Q: What does MACE-MPA-0 (machine-learned potential) give for W3Ti2C5 (space group Amm2)?
A: The lowest Γ-point phonon frequency excluding acoustic modes (imaginary reported as negative) is 99.98 1/cm.